DFT results

Formula  Space group  Functional  Result
rhombohedral Mg₃B₂N₄  R3̄m  DFT (r2SCAN)  unit cell volume (hexagonal axes) 708.5 Å³; number of atoms in the cell 54
LiBa3Ru2O9  Cmcm  DFT (r2SCAN)  unit cell volume (Z = 4) 820.8 Å³